Calculated properties

DFT-PBEsol run on lutetium niobate in I41/amd finished: hole mass (harmonic mean over directions) = 1.449 m_e, shear modulus (Hill average) = 38.27 GPa, Young's modulus (Hill average) = 105.4 GPa, elastic constant C11 = 247.4 GPa, elastic constant C12 = 82.75 GPa